According to r2SCAN shifted to the HSE06 gap, silver zinc fluoride (Ag₃Zn₂F₇) (I4/mmm, tetragonal) has a refractive index at long wavelengths of 1.65, an electronic permittivity of 2.74, a refractive index at 589 nm of 1.68, a birefringence at long wavelengths of 0.002, a birefringence at 589 nm of 0.003 and a Abbe number of 44.